compound	symmetry	method	interband threshold energy Eib [eV]	total solar absorptance of an opaque surface [%]	visible light transmittance of a 10 nm film [%]	mean interband ε″ (800–2500 nm)
VCrCoSi	F4̄3m	r²SCAN	0.45	40	16	31